At the r²SCAN+rVV10 level, PbOsBr₆ (space group C2/c) shows a calculated minimum direct band gap of 0.53 eV and a bandgap calculated with spin–orbit coupling (SOC) of 0.51 eV.